Computed values

Calculations on interstitial Mg in high-pressure clinoenstatite (MgSiO3) (space group C2/c) (in the growth that favours it most) with r2SCAN with HSE06 band edges (remark: further charges may be stable) yield a defect formation energy with E<sub>F</sub> halfway between the VBM and CBM of 3.22 eV.

Calculations on Li replacing Mg in GeMg<sub>2</sub>O<sub>4</sub> (space group Imma) (4e site, x = 0, y = 0.25, z = 0.64, in the growth limit that most favours the defect) with r2SCAN with HSE06 band edges (remark: further charges may be stable) yield a defect formation energy with E<sub>F</sub> halfway between the VBM and CBM of 0.76 eV.

Calculations on Sb on Te's site in Hf2TeS6 (space group C2/m) (in the growth that favours it most) with r2SCAN+rVV10 with HSE06 band edges yield a defect formation energy with E<sub>F</sub> halfway between the VBM and CBM of -0.27 eV.

Calculations on Si at a substitutional site in orthorhombic black P (at the defect's most favorable μ limit) with r2SCAN+rVV10 with HSE06 band edges yield a defect formation energy with E<sub>F</sub> halfway between the VBM and CBM of 1.05 eV.